Compound & Symmetry & Functional & Result \\
\hline
Sc2SnTe4 & C2/m & r²SCAN+rVV10 & scandium 3d occupation number per atom 1.7; DOS-weighted average of E − E$_{VBM}$ over occupied Sc 3d states -2.67 eV; tin 5s occupation number per atom 1.9; DOS-weighted average of E − E$_{VBM}$ over occupied Sn 5s states -6.23 eV; tin 5p occupation number per atom 1.8; tellurium 5s occupation number per atom 1.8 \\
AlSbTe & Pnma & r²SCAN+rVV10 & formation energy per atom -0.32 eV per atom \\
CuGeO$_{3}$ & C2/m & r²SCAN+rVV10 & hole mass along the b-axis 2.6 mₑ; hole effective mass along the a axis 4.9 mₑ; effective mass of holes along c* 49 mₑ \\
inverse Heusler CoFe$_{2}$Si & - & PBEsol+DMFT & highest long-lived on-site d-electron moment in the paramagnetic (PM) phase 2.408 Bohr magnetons; largest unscreened (instantaneous) d-shell local moment 2.653 Bohr magnetons \\